DFT results

At the r²SCAN level, SrMg₂Ag(001) (Cmcm, no. 63) (Mg-terminated, with SrAg beneath) shows a surface energy σ of 0.78 J m-2.

According to derived from diffusion Monte Carlo on cohesion (with LDA's fixed nodes) and from the RPA on formation and cohesion (on r²SCAN's orbitals), BaAl₄Se₇ (Pc, no. 7) has a RPA underestimation of the cohesive energy of 0.20 eV per atom.

At the LDA level, NaSr₃Sb₂H (Immm, no. 71) shows a computed band gap of 0.90 eV.

At the PET-OMat-S (machine-learned potential) level, TiFe₄Zn (F4̄3m, no. 216) (remark: without LO-TO splitting) shows a highest optical phonon frequency at Γ of 392 1/cm.

According to TPSSh, Ba₂Lu₂O₅ (Ima2, no. 46) has a computed smallest direct gap of 3.405 eV.

At the r²SCAN level, RaAc₂PdO₅ (P4/mbm, no. 127) shows an average electron effective mass of 4.70 mₑ.

At the r²SCAN level, ZrCu₂Zn(110) (Fm3̄m, no. 225) (ZrCu₂Zn-terminated, with ZrCu₂Zn beneath) shows a Δz of surface Zr (positive away from the slab center) of 0.11 angstrom, a Δz of surface Cu (positive away from the slab center) of -0.07 angstrom and a Δz of surface Zn (positive away from the slab center) of -0.18 angstrom.

According to r²SCAN+rVV10, ZrTe (P4/nmm) has a density of states at the Fermi energy including spin-orbit interaction of 0.36 per eV per atom.